Simulation summary

With PET-OMat-S (machine-learned potential), we obtain for LiZrCoPb (space group P4/nmm) a volume of the unit cell of 139.0 Å³, a number of atoms in the cell of 8 and a volume per atom of 17.38 Å³.
With r2SCAN meta-GGA, we obtain for Zn2InSbO6 (space group R3, #146) a cell volume V (hexagonal axes, Z = 3) of 339.9 Å³.
Calculations on YPd2Sb (space group Fm-3m, #225) with r2SCAN meta-GGA yield a volume of the conventional unit cell of 310.7 Å³, a number of atoms in the cell of 16 and a volume per atom of 19.42 Å³.
Calculations on Y2O (space group P6_3mc, #186) with HSE06 hybrid DFT yield a cell volume (Z = 2) of 122.8 Å³.
Calculations on Ti3V3Al2C4 (space group P-3m1, #164) with r2SCAN meta-GGA yield a volume of the conventional unit cell of 140.5 Å³ and a number of formula units Z of 1.
Calculations on Sc8B2N2Se3S (space group C2/m) with BEEF-vdW yield a unit cell volume of 527.0 Å³, a number of atoms in the cell of 32 and a volume per atom of 16.47 Å³.
Calculations on Ba2SrIn2O6 (space group C2/m, #12) with DFT (PBEsol) yield a cell volume V (22 atoms) of 410.0 Å³ and a volume per atom of 18.64 Å³.
With r2SCAN meta-GGA, we obtain for ScGa2 (space group Imma) a unit-cell volume (12 atoms) of 212.2 Å³.
With DFT (PBEsol), we obtain for Ga2STe2 (space group Imm2) a cell volume V (10 atoms) of 278.9 Å³.
With r²SCAN+rVV10, we obtain for ZnMn2F6 (space group Immm, #71) a cell volume V of 197.1 Å³ and a number of atoms in the cell of 18.
With DFT (PBEsol), we obtain for Sc6O4N (space group C2, #5) a conventional cell volume of 262.1 Å³, a number of formula units Z of 2 and a volume per atom of 11.91 Å³.
Calculations on ZrPdCuSn (space group F-43m) with DFT (PBEsol) yield a volume of the conventional unit cell of 270.2 Å³ and a number of formula units Z of 4.
Calculations on NaBHfO4 (space group I-4, #82) with HISS yield a cell volume V of 190.7 Å³ and a number of formula units Z of 2.
With r2SCAN meta-GGA, we obtain for MoCo3Ga2 (space group P4/mmm, #123) a unit cell volume of 73.38 Å³ and a number of formula units Z of 1.
With r²SCAN+rVV10, we obtain for GaPHCl (space group P-3m1, #164) a unit-cell volume (Z = 2) of 164.6 Å³.
With r²SCAN+U+rVV10, we obtain for LiIn2VCl5 (space group Cmc21) a unit cell volume of 893.2 Å³ and a number of formula units Z of 4.
With DFT (PBEsol), we obtain for Cd4Te2SSe (space group Cm) a unit cell volume of 482.9 Å³, a number of formula units Z of 2 and a volume per atom of 30.18 Å³.
Calculations on Li2MgAg3 (space group P-3m1, #164) with PBE+D4 yield a cell volume V of 98.65 Å³ and a number of formula units Z of 1.
With DFT (PBEsol), we obtain for SrCaZrRuO6 (space group I-4, #82) a volume of the unit cell of 248.7 Å³ and a number of atoms in the cell of 20.
Calculations on InGa2AlP4 (space group P-4m2) with PET-OMat-S (machine-learned potential) yield a cell volume of 177.4 Å³ and a number of atoms in the cell of 8.
With r2SCAN meta-GGA, we obtain for Pd2Cu2Zn3 (space group C2/m, #12) a unit cell volume (14 atoms) of 185.6 Å³ and a volume per atom of 13.26 Å³.
With GFN1-xTB (tight binding), we obtain for In2Al2P3As (space group Pm, #6) a volume of the unit cell of 381.8 Å³ and a number of formula units Z of 2.
Calculations on ErHg (space group Pm-3m, #221) with DFT (PBE) yield a volume of the conventional unit cell (Z = 1) of 50.24 Å³.
With DFT (PBE), we obtain for Cu2GaAlO4 (space group P-3m1, #164) a cell volume of 86.43 Å³ and a number of formula units Z of 1.